## zinc-blende beryllium selenide (F-43m)
revPBE results
volume of the unit cell (Z = 4): 139.6 Å³

## Au4Ni5 (I4/mmm)
EAM (force field) results
volume of the unit cell (Z = 2): 247.4 Å³

## ZnCdS2 (R3m)
optB88-vdW results
conventional cell volume (hexagonal axes): 278.6 Å³
number of formula units Z: 3

## Fe2S2ClI (Pmm2)
vdW-DF-C09 results
unit cell volume: 118.3 Å³
number of atoms in the cell: 6